DFT results

Compound	Space group	Theory	Result
zircon-type YbVO₄	-	optB86b-vdW	unit cell volume (Z = 4) 313.7 Å³
Hf₂Sn	I4/mmm	LDA	unit cell volume (Z = 2) 123.1 Å³; volume per atom 20.52 Å³